Simulation summary

Pt5HgZn4 (P4/mmm) was studied in r²SCAN, where its ΔE_f equals -0.51 eV/atom.

LaNpO5 (C2/c) was studied in r2SCAN shifted to the HSE06 gap, where its n_∞ equals 2.08, its high-frequency dielectric constant equals 4.33, its optical constant n at 589 nm equals 2.16, its birefringence in the long-wavelength limit equals 0.139, its Δn(589 nm) equals 0.140 and its Abbe no. equals 17.

Within r2SCAN+rVV10, BiSc2O5 (Immm) is found to have a calculated VBM–CBM gap of 0.00 eV.

Within r²SCAN, AgBiOF2 (Cmcm) is found to have a F_vib(50 K) of 37 meV per atom, a F_vib(100 K) of 32 meV per atom, a F_vib(200 K) of 13 meV per atom, a F_vib(298 K) of -17 meV per atom, a F_vib(600 K) of -148 meV per atom and a F_vib(1000 K) of -382 meV per atom.

Al5P2As3 (I-4m2) was studied in PBE0, where its calculated VBM–CBM gap equals 2.77 eV.

Within r²SCAN, Sr2GdNbO6 (P2_1/c) is found to have a ΔE_hull of 0.0 meV per atom, an E_coh of 6.45 eV/atom and a ρ_calc of 6.04 g/cm^3.

Within r2SCAN + spin-orbit coupling, CsAgBi2O4 (C2/m) is found to have a VB spin splitting of 0.00 meV, a k-linear spin-splitting coefficient of the valence band of 0.00 eV Å, a CB spin splitting of 0.00 meV and a spin-splitting strength α in the conduction band of 0.00 eV Å.

Within r²SCAN, K2Mg2O3 (P2_1/c) is found to have an electron effective mass of 0.41 m0.

Within r2SCAN+rVV10, rhombohedral Al2O3(01-12)/body-centered cubic Mo(100) (remark: an idealized interface; this method failed its lab check) is found to have a reciprocal of the relaxed-ion interface capacitance per unit area of -1.1 m²/F and an excess equivalent oxide thickness Δt_eq with ions relaxed in the field of -0.4 Å.

Cu3Au-type ZrPt3 (+0.75% biaxial strain in the (001) plane) was studied in EAM (force field), where its lowest optical phonon frequency at Γ (imaginary shown as negative) equals 65.93 cm-1.

Within r²SCAN, Er3Si5(0001)/Si(111) contact with B dopant atoms on interfacial Si sites (1.3×10¹⁴ per cm²) (remark: another sort of site lies lower; an idealized interface; this method failed its lab check) is found to have an energy of the interstitial configuration at the interface, measured from the primary interface site of -0.19 eV, an energy for Si-site substitution in the Er3Si5 interior with respect to the main interfacial site of -0.05 eV and a relative energy of an interstitial in the bulk of Er3Si5 (main interface site as zero) of 0.10 eV.

Ta2MoC2 (P4mm) was studied in r²SCAN, where its ΔE_f equals -0.45 eV/atom.

Within MACE-MPA-0 (machine-learned potential), Co2AgNi (P4/mmm) is found to have a K_0 of 165 GPa.

AlSeCl7 (P1) was studied in r2SCAN+rVV10, where its nearest-neighbour bond length d(Al–Cl) equals 2.11 Å and its nearest-neighbour bond length d(Se–Cl) equals 2.15 Å.

Within HSE, Ba2MnInSe5 (Cmc2_1) is found to have a calculated band gap in one spin channel of 2.01 eV.

CaTa2O6 (Pnma) was studied in r²SCAN, where its C11 equals 276 GPa, its C12 equals 44.6 GPa, its C13 equals 107 GPa, its C22 equals 373 GPa, its C23 equals 58.3 GPa and its C33 equals 216 GPa.

Within r2SCAN shifted to the HSE06 gap, Ba3Sc2O6 (I4/mmm) is found to have a direct optical absorption onset E_onset at 1 μm⁻¹ of 4.22 eV, a calculated absorption onset relative to the band gap of 0.80 eV, a direct optical absorption onset E_onset at 10 μm⁻¹ of 5.62 eV, an α_direct at λ = 589 nm of 0.00 per μm and a photovoltaic efficiency limit of a 0.5 μm film from direct optical transitions of 0.0 %.

Holes in SrPtGe (P213) was studied in HSE06 + spin-orbit coupling, where its (S²σ/τ)_max at room temperature equals 0.89 ×10¹⁰ W/(m K² s), its (S²σ/τ)_max at T = 600 K equals 3.3 ×10¹⁰ W/(m K² s) and its (S²σ/τ)_max at T = 900 K equals 6.7 ×10¹⁰ W/(m K² s).

NbVMo2B4 (Amm2) was studied in r²SCAN, where its volume per atom equals 10.3 Å^3/atom.

KRhS2 (R3m) was studied in GGA-PBEsol, where its ΔE_f equals -0.84 eV/atom.

Cs2CeAg2S4 (C2/m) was studied in r2SCAN+rVV10, where its Cs 5p orbital occupancy per atom equals 6.0, its mean energy of the filled cesium 5p states measured from the valence band edge equals -8.48 eV, its Ag 4d orbital occupancy per atom equals 9.8, its mean energy of the filled silver 4d states measured from the valence band edge equals -3.61 eV, its Ce 5d orbital occupancy per atom equals 2.1 and its Ce 4f orbital occupancy per atom equals 1.0.

Within r²SCAN, Ti2Co (Cmcm) is found to have a plasma frequency of 3.21 eV, an rms Fermi velocity ⟨v_F²⟩^(1/2) of 2.65 ×10⁵ m/s, a resistivity–mean free path product (ρλ) of 14.2 ×10⁻¹⁶ Ω m², an ω_p,min of 2.26 eV, a maximum plasma frequency of 3.61 eV and a ρλ along the most favorable axis of 11.1 ×10⁻¹⁶ Ω m².

BaEuF4 (P2_1/m) was studied in r²SCAN, where its calculated VBM–CBM gap equals 1.29 eV.

Within revTPSS, Cs2KMnF6 (Fm-3m) is found to have a m_spin(Mn) of 3.21 μB.

Within r²SCAN, Ag2In2GeO6 (C2/m) (at 600 K) is found to have a median heat-carrier MFP of 18 nm, a median group velocity of heat-carrying phonons of 3.0 km/s and a median lifetime of the phonons responsible for heat conduction of 6.1 ps.

Within r²SCAN, the (100) surface of YBO2Te (Cmc21) (ending in YBO2Te over YBO2Te) is found to have an outward shift δz of outer Y atoms with respect to mid-slab of -0.16 Å, an outward shift δz of outer B atoms with respect to mid-slab of 0.25 Å, an outward shift δz of outer O atoms with respect to mid-slab of 0.26 Å and an outward shift δz of outer Te atoms with respect to mid-slab of 0.03 Å.

Within r²SCAN, Sr2FeAuS4 (Pmc21) is found to have a ΔE_f of -1.37 eV/atom.

MgBe2Te3 (Cc) (at 600 K) was studied in r2SCAN+rVV10, where its lattice thermal conductivity equals 6.8 W/mK, its k_L (no isotope scattering) equals 7.2 W/mK, its lattice thermal conductivity at a grain size of 100 nm equals 4.1 W/mK, its lattice contribution to the thermal diffusivity equals 4.4 mm²/s, its volumetric specific heat at constant volume equals 1.55 MJ/(m³ K) and its heat-capacity-weighted mean anharmonic linewidth relative to frequency (%) equals 1.6.

cubic InAs(110)/tetragonal CuGaTe2(110) was studied in r2SCAN+rVV10, where its work of separation (WoS) equals 1.17 J/m^2, its minimum atom–atom distance between film and substrate equals 2.34 Å and its interface dipole barrier equals -0.0822 eV.

EuZrAs2 (R-3m) was studied in r²SCAN, where its nearest-neighbour bond length d(Zr–As) equals 2.77 Å and its nearest-neighbour bond length d(Eu–As) equals 2.98 Å.

Within r2SCAN+rVV10, hexagonal PtSn(10-11)/cubic TiN(100) is found to have a work of separation (WoS) of 2.10 J/m^2, a minimum atom–atom distance between film and substrate of 2.04 Å and a work function difference (PtSn minus TiN) of 2.00 eV.

Within RPA+ on r2SCAN's orbitals, copper interstitial migration in zircon-type ZrSiO4 (1+ charge state) (remark: this method missed its lab check) is found to have a migration barrier along [0 0 1] of 0.05 eV.